DFT results

| Compound | Symmetry | Functional | Remark | Result |
|---|---|---|---|---|
| Sc₂Th | R3̄m | r²SCAN | - | elongation of the equilibrium shape 1.05; flatness of the equilibrium shape 1; share of the equilibrium shape on its main form of face 27 %; mean surface energy of the equilibrium shape 1.19 J/m²; formation energy of a 5 nm particle 0.285 eV per atom; sphericity of the equilibrium shape 0.95 |
| SnPbSe₂ | R3̄m | r²SCAN+rVV10 | - | elongation of the equilibrium shape 1.01; flatness of the equilibrium shape 1; mean surface energy of the equilibrium shape 0.368 J/m²; formation energy of a 5 nm particle -0.467 eV per atom; sphericity of the equilibrium shape 0.95 |
| Al₂CaO₄ | P2₁/m | r²SCAN | - | elongation of the equilibrium shape 1.23; flatness of the equilibrium shape 1.006; share of the equilibrium shape on its main form of face 25 %; mean surface energy of the equilibrium shape 1.26 J/m²; formation energy of a 5 nm particle -3.215 eV per atom; sphericity of the equilibrium shape 0.87 |
| Nb₁₂Cs₅O₃₂ | Cm | r²SCAN | with most of the surface rearranged | elongation of the equilibrium shape 1.02; flatness of the equilibrium shape 4.24; share of the equilibrium shape on its main form of face 69 %; mean surface energy of the equilibrium shape 0.30 J/m²; formation energy of a 5 nm particle -2.757 eV per atom; sphericity of the equilibrium shape 0.64 |